Calculated properties

Within PBEsol+DMFT, the (10-10) surface plane of V2Ru (P-3m1) (10.7 Å thick film) is found to have a Sommerfeld coefficient γ of 10.290 mJ/(mol K²).
HoFe3B2 (P6/mmm) was studied in PBEsol+DMFT, where its Sommerfeld coefficient γ equals 40.188 mJ/(mol K²).
Within PBEsol+DMFT, TaTiW4 (C2/m) is found to have a Sommerfeld coefficient γ of 9.498 mJ/(mol K²).
YPd2Al (P63/mmc) (-1% biaxial strain in the (0001) plane) was studied in PBEsol+DMFT, where its Sommerfeld coefficient γ equals 5.012 mJ/(mol K²).
Mg2MnN3 (P-1) was studied in PBEsol+DMFT, where its Sommerfeld coefficient γ equals 14.124 mJ/(mol K²).
Co2CuIn2 (I4/mmm) was studied in PBEsol+DMFT, where its Sommerfeld coefficient γ equals 89.10 mJ/(mol K²).
Within PBEsol+DMFT, Ti2Au4Cd3 (P-3m1) is found to have a Sommerfeld coefficient γ of 19.800 mJ/(mol K²).
Within PBEsol+DMFT, Rh3GaC (Pm-3m) is found to have a Sommerfeld coefficient γ of 2.375 mJ/(mol K²).
Within PBEsol+DMFT, oP10-chromium tetraboride (CrB4) is found to have a Sommerfeld coefficient γ of 1.275 mJ/(mol K²).
NbMoSi2 (Imm2) was studied in PBEsol+DMFT, where its Sommerfeld coefficient γ equals 5.608 mJ/(mol K²).
Within PBEsol+DMFT, MnFeCo6 (Cmmm) is found to have a Sommerfeld coefficient γ of 81.52 mJ/(mol K²).
Within PBEsol+DMFT, NiPt (Pmma) (at 3 GPa) is found to have a Sommerfeld coefficient γ of 17.034 mJ/(mol K²). As measured, Pt0.5Ni0.5 (alloy, disordered fcc, Fm-3m) at ambient pressure has a Sommerfeld coefficient of 12.81 mJ/(mol K²) (polycrystal, disordered, low-temperature specific heat).
La2NiPdZn (Imm2) was studied in PBEsol+DMFT, where its Sommerfeld coefficient γ equals 8.820 mJ/(mol K²).
Co2Al2Ge (P-3m1) was studied in PBEsol+DMFT, where its Sommerfeld coefficient γ equals 9.040 mJ/(mol K²).
VW2C2 (Immm) was studied in PBEsol+DMFT, where its Sommerfeld coefficient γ equals 5.475 mJ/(mol K²).
VGaO2 (R-3m) was studied in PBEsol+DMFT, where its Sommerfeld coefficient γ equals 12.956 mJ/(mol K²).